Compound; Symmetry; Functional; Absorption cross section per unit volume of a small sphere in water from 400 to 700 nm [μm²/μm³]; Absorption cross section per unit volume of a small sphere in water from 700 to 1350 nm [μm²/μm³]
RuPt2; Immm; r²SCAN; 7.7; 2.0